Simulation summary

* Sr2Pd3Bi2 (C2/m): r²SCAN+rVV10 calculated band gap E_g 0.00 eV